crystal, symmetry, functional, result
scandium zirconium nitride (ScZr₂N₃), P3̄m1, DFT-r2SCAN, average QTAIM charge of Sc 1.81 e; average QTAIM charge of Zr 2.02 e; average QTAIM charge of N -1.95 e
intermetallic La₂Cu₂Al₃, C2/m, DFT-r2SCAN, average QTAIM charge of La 1.16 e; average QTAIM charge of Cu -1.72 e; average QTAIM charge of Al 0.38 e
Pa2Ir6B, Fm-3m, DFT-r2SCAN, average QTAIM charge of Pa 1.87 e; average QTAIM charge of Ir -0.65 e; average QTAIM charge of B 0.16 e
intermetallic LaRh₂Ga₉, P6/mmm, DFT-r2SCAN, average QTAIM charge of La 1.42 e; average QTAIM charge of Rh -1.07 e; average QTAIM charge of Ga 0.08 e
Na2CaP2O7, P-1, DFT-r2SCAN, average QTAIM charge of Na 0.90 e; average QTAIM charge of Ca 1.67 e; average QTAIM charge of P 3.86 e; average QTAIM charge of O -1.60 e
HfZrCo2, Cmcm, DFT-r2SCAN, average QTAIM charge of Hf 1.34 e; average QTAIM charge of Zr 1.38 e; average QTAIM charge of Co -1.36 e
silicon disulfide, Pna2₁, DFT-r2SCAN, average QTAIM charge of Si 2.67 e; average QTAIM charge of S -1.34 e
Y4Pd2Zn5, P2/m, DFT-r2SCAN, average QTAIM charge of Y 1.60 e; average QTAIM charge of Pd -1.39 e; average QTAIM charge of Zn -0.72 e
intermetallic La₈CuSn₂, C2/m, DFT-r2SCAN, average QTAIM charge of La 0.69 e; average QTAIM charge of Cu -1.77 e; average QTAIM charge of Sn -1.88 e
4H-barium manganite, -, r2SCAN+U, average QTAIM charge of Ba 1.61 e; average QTAIM charge of Mn 1.96 e; average QTAIM charge of O -1.19 e
lithium manganese chromium fluoride (LiMnCrF₆), P3̄1c, r2SCAN+U, average QTAIM charge of Li 0.94 e; average QTAIM charge of Mn 1.65 e; average QTAIM charge of Cr 2.04 e; average QTAIM charge of F -0.77 e
Ba3Mn2O8, R-3m, r2SCAN+U, average QTAIM charge of Ba 1.64 e; average QTAIM charge of Mn 1.95 e; average QTAIM charge of O -1.10 e
cobalt gallium germanide (Co₃GaGe₂), P6/mmm, DFT-r2SCAN, average QTAIM charge of Co -0.17 e; average QTAIM charge of Ga 0.33 e; average QTAIM charge of Ge 0.09 e
intermetallic Mn₃NiRh₄, Pmmm, DFT-r2SCAN, average QTAIM charge of Mn 0.78 e; average QTAIM charge of Ni 0.06 e; average QTAIM charge of Rh -0.60 e
potassium sodium ruthenium fluoride (KNaRuF₆), P3̄1c, DFT-r2SCAN, average QTAIM charge of K 0.92 e; average QTAIM charge of Na 0.91 e; average QTAIM charge of Ru 2.20 e; average QTAIM charge of F -0.67 e
C₁₁H₁₁Cl₄N₃OPd, P1̄, r2SCAN+rVV10, average QTAIM charge of Pd 0.66 e; average QTAIM charge of C 0.37 e; average QTAIM charge of O -1.19 e; average QTAIM charge of N -1.35 e; average QTAIM charge of H 0.25 e; average QTAIM charge of Cl -0.56 e